Calculated properties

1. AgGeYb (space group P-62m, No. 189): MACE-MPA-0 (machine-learned potential) unit cell volume 193.0 Å³, number of formula units Z 3, volume per atom 21.44 Å³
2. CoCuF7Rb (space group Imma, No. 74): r²SCAN+U unit cell volume 575.6 Å³, number of formula units Z 4